First-principles data

r2SCAN+rVV10 predicts that Ga$_2$MoO$_6$ (space group P4$_2$/mnm, tetragonal) has a net spin moment of 0.00 μB/atom.
r²SCAN predicts that TiCoRuSi (space group F$\bar{4}$3m, cubic) has a net spin moment of 0.00 μB/atom.